compound & symmetry & theory & net magnetic moment μ [μ_B/atom] \\
\hline
trigonal LiBaPt$_2$Al$_2$ & P$\bar{3}$m1, No. 164 & r2SCAN+rVV10 & 0.00 \\
cubic Ca$_2$Bi$_2$O$_7$ & Fd$\bar{3}$m, No. 227 & DFT-r2SCAN & 0.00 \\
KTP-type RbGeO(PO$_4$) & - & DFT-r2SCAN & 0.00 \\
Mo$_2$GaC MAX phase & P6$_3$/mmc, No. 194 & DFT-PBE & 0.00 \\
orthorhombic Cd₂PdI₆ & F222 & DFT-PBE & 0.00 \\
SrIr2Si2 & I4/mmm & DFT-r2SCAN & 0.00 \\
CsIF & I4/mmm & r2SCAN+rVV10 & 0.00 \\
hexagonal TaFeB & P$\bar{6}$2m, No. 189 & DFT-r2SCAN & 0.11 \\
tetragonal CuBe$_2$BS$_4$ & I$\bar{4}$, No. 82 & DFT-PBE & 0.00 \\
LiTiB4 & P6/mmm & DFT-r2SCAN & 0.00 \\
rhombohedral V$_3$HC$_2$O$_2$ & R$\bar{3}$m, No. 166 & DFT-PBE & 0.00 \\
Sc$_2$GaC MAX phase & - & DFT-r2SCAN & 0.00 \\